With r²SCAN, we obtain for RbScTe2 (space group R-3m) (under uniaxial strain of +1% in the [1-100] direction) a computed band gap of 1.18 eV.
With r2SCAN+U, we obtain for BiMn2O6Sn (space group P1) an elastic tensor component C11 of 241 GPa, an elastic tensor component C12 of 133 GPa, an elastic tensor component C13 of 90.8 GPa, an elastic tensor component C22 of 240 GPa, an elastic tensor component C23 of 89.4 GPa and an elastic tensor component C33 of 153 GPa.
Calculations on BaMgP2Sr (space group Cmc2_1) with r2SCAN+rVV10 yield a ratio of bulk modulus to shear modulus of 1.56, a longitudinal sound velocity of 4.80 km/s, a vt of 2.82 km/s, a mean sound velocity vm of 3.13 km/s, a characteristic Debye temperature Θ of 306 K and a κL,min of 0.63 W/m·K.
Calculations on Pt3SnO8 (space group P2/m) with r²SCAN yield a computed band gap of 1.41 eV.
Calculations on InS4ScTl2 (space group P-3m1) with G₀W₀@r2SCAN (with r2SCAN's spin-orbit coupling added) yield a computed minimum direct band gap (G0W0+SOC) of 2.79 eV and a computed ΔEg (direct minus fundamental, SOC-corrected G0W0) of 1.54 eV.
With HSE06+SOC, we obtain for electrons in the conduction band of Ag2As2HfO6 (space group C2/m) a thermopower at 900 K for a doping level of 1e+18 cm⁻³ of -570 uV/K, a thermopower at 900 K for a doping level of 1e+19 cm⁻³ of -373 uV/K, a thermopower at 900 K for a doping level of 1e+20 cm⁻³ of -188 uV/K and a thermopower at 900 K for a doping level of 1e+21 cm⁻³ of -70 uV/K.
With r2SCAN with HSE06 band edges, we obtain for N at the O position in cubic spinel zinc indate an unpaired electron count at charge +1 of 2, an unpaired electron count at charge 0 of 1 and an unpaired electron count at charge -1 of 0.00.
Calculations on C11H13NO (space group P2_1) with r2SCAN+rVV10 yield a principal EFG component Vzz at the O site of -13.6 ×10²¹ V/m², a ηQ(O) of 0.41, an O NQCC (absolute value) of 8.44 MHz, an O NQR frequency ν_NQR (highest line) of 2.45 MHz, a principal EFG component Vzz at the N site of -8.16 ×10²¹ V/m² and a ηQ(N) of 0.17.
Calculations on CaPtNiGa2 (space group I-4m2) with AM05 yield a DOS within ~0.2 eV of EF of 0.481 states/eV per atom.
With r²SCAN, we obtain for LiLuSn (space group P6_3mc) a DOS at EF with SOC of 0.17 per eV per atom.
With HSE06, we obtain for Sn on Ga's site next to a vacancy of Zn in InGaZnO4 (space group P2/m) (an ordered alloy) (remark: the host may rearrange around Sn_Ga–v_Zn(+2); a lower state of Sn_Ga–v_Zn(+2) may be missing; shallow levels aren't counted) an upper limit of the stable charge-state range of 2 e.
Calculations on As3CdISi2 (space group Ama2) with HSE06 yield a computed band gap of 0.00 eV.
With r²SCAN, we obtain for Sr2Pd3 (space group Immm) a DOS at EF of 0.32 per eV per atom.
Calculations on LaZn4Ga2 (space group Cmmm) with r²SCAN yield a Ga NQCC (absolute value) of 16.6 MHz and a Ga NQR frequency ν_NQR (highest line) of 8.37 MHz.
Calculations on AlBInSb3 (space group P3m1) with LDA yield a formation energy of 0.24 eV/atom.
With r²SCAN, we obtain for Ca3MgRh (space group C2/m) an atomic volume of 28.9 Å³ per atom.